Calculated properties

Within strained cells' levels (r²SCAN, without spin-orbit coupling), K2AgSb (Cmcm) is found to have an electrons' deformation potential of 1.3 eV.